Simulation summary

| Compound | Space group | Method | Mass per unit volume [g/cm3] | ΔE vs. competing phases [meV per atom] | E_coh [eV/atom] | Total density of states (TDOS) at EF [per eV per atom] |
|---|---|---|---|---|---|---|
| CuN2Ti | P63/mmc, hexagonal | r2SCAN | 5.03 | 432 | 5.08 | 0.65 |
| LaLi4Te3 | R-3m, rhombohedral | PBE | 4.43 | 36 | 3.39 | 0.29 |